| formula | symmetry | method | vibrational contribution to the free energy at 50 K [meV per atom] | vibrational contribution to the free energy at 100 K [meV per atom] | vibrational contribution to the free energy at 200 K [meV per atom] | vibrational contribution to the free energy at 298 K [meV per atom] | vibrational contribution to the free energy at 600 K [meV per atom] | vibrational contribution to the free energy at 1000 K [meV per atom] |
|---|---|---|---|---|---|---|---|---|
| Cr2Al | I4/mmm | DFT (r2SCAN) | 48 | 47 | 37 | 19 | -78 | -265 |
| RbFeCl3 | C2/c | r2SCAN+U | 23 | 16 | -10 | -48 | -207 | -479 |
| La3AlCrSe7 | P1 | r2SCAN+rVV10 | 26 | 21 | -2 | -37 | -185 | -442 |
| PdSiS3 | C2/m | r2SCAN+rVV10 | 51 | 48 | 36 | 14 | -91 | -288 |
| MgCd3O4 | Pmmm | DFT (r2SCAN) | 47 | 44 | 31 | 9 | -99 | -300 |
| AlCr4Se8 | F-43m | DFT (r2SCAN) | 32 | 28 | 9 | -20 | -153 | -389 |
| Mn4Nb2O9 | P-3c1 | r2SCAN+U | 61 | 60 | 50 | 33 | -57 | -233 |
| BaSbO(BO3) | Pnma | DFT (r2SCAN) | 77 | 74 | 62 | 41 | -55 | -235 |
| CaZnOSe | P63mc | DFT (r2SCAN) | 40 | 37 | 21 | -5 | -125 | -343 |
| 3R-calcium disilicide | R-3m | DFT (r2SCAN) | 46 | 45 | 33 | 12 | -92 | -288 |
| AuAlTe | C2/m | r2SCAN+rVV10 | 28 | 22 | -3 | -38 | -189 | -448 |
| rocksalt lithium bromide | Fm-3m | DFT (r2SCAN) | 27 | 22 | 0.0 | -33 | -178 | -430 |
| C6H12Li2O12S2 | P-1 | r2SCAN+rVV10 | 181 | 180 | 175 | 165 | 111 | -3 |
| tin hexaselenohypodiphosphate (Sn2P2Se6) | P21/c | r2SCAN+rVV10 | 29 | 23 | -2 | -38 | -190 | -451 |
| AgMgGaF6 | P-31c | DFT (r2SCAN) | 52 | 49 | 36 | 14 | -92 | -289 |
| yttrium(III) nitride (YN) | P63/mmc | DFT (r2SCAN) | 58 | 56 | 47 | 29 | -62 | -241 |
| Bi4Ir2O11 | P-1 | DFT (r2SCAN) | 57 | 55 | 42 | 21 | -80 | -271 |
| Ca2BiMnO6 | Cmc21 | r2SCAN+U | 61 | 59 | 48 | 28 | -67 | -251 |
| Fe5B2P | I4/mcm | DFT (r2SCAN) | 59 | 58 | 49 | 32 | -57 | -232 |
| Sr2RhRuO6 | R-3 | DFT (r2SCAN) | 57 | 56 | 45 | 26 | -71 | -255 |
| Ca3Ta2O8 | C2/c | DFT (r2SCAN) | 65 | 63 | 53 | 36 | -54 | -229 |
| Mn2TeS6 | C2/m | r2SCAN+rVV10 | 41 | 38 | 24 | 0.0 | -114 | -324 |
| ZnGa2Se3S | P1 | DFT (r2SCAN) | 32 | 28 | 9 | -21 | -156 | -393 |
| Ba6ZnRu2O12 | C2/m | DFT (r2SCAN) | 50 | 47 | 34 | 11 | -97 | -298 |
| Rb3Al2(PO4)3 | Cmc21 | DFT (r2SCAN) | 85 | 82 | 70 | 50 | -40 | -213 |
| Ca2Ge7O16 | P-4b2 | DFT (r2SCAN) | 78 | 76 | 69 | 55 | -21 | -177 |
| GeSi2O6 | C2/c | DFT (r2SCAN) | 96 | 95 | 87 | 74 | 3 | -141 |